Calculated properties

Mg₂PbBi₂ intermetallic [P3̄m1]
functional: r2SCAN+rVV10
minimum magnesium–bismuth bond distance d_min: 2.94 Å
minimum lead–bismuth bond distance d_min: 3.35 Å

AgAu₆Ge (silver gold germanide) [P4/mmm]
functional: r2SCAN
imaginary part of the dielectric constant due to interband transitions at 0.5 eV: 136
imaginary part of the dielectric constant due to interband transitions at 0.75 eV: 93
imaginary part of the dielectric constant due to interband transitions at 1 eV: 42
imaginary part of the dielectric constant due to interband transitions at 1.25 eV: 24
imaginary part of the dielectric constant due to interband transitions at 1.5 eV: 19
imaginary part of the dielectric constant due to interband transitions at 2 eV: 13